Simulation summary

Crystal; Space group; Functional; Remark; Total spin moment per formula unit [μB]
GaCoFe4; P4/mmm; PBEsol; -; 10.17
Ca3Lu4O9; C2/m; r2SCAN; -; 0.00
GaMn2SrGe; I4mm; r2SCAN; -; 0.00
ScZr3Be2B6; P6/mmm; r2SCAN; -; 0.00
CoNi; P63/mmc; r2SCAN; -; 2.5
Sc3SbTe3; Pm-3m; r2SCAN; -; 0.00
Th2Se3S; P21; r²SCAN+rVV10; -; 0.00
GaFe3Mg2; R-3m; optB88-vdW+SOC; another spin order may be lower; 6.11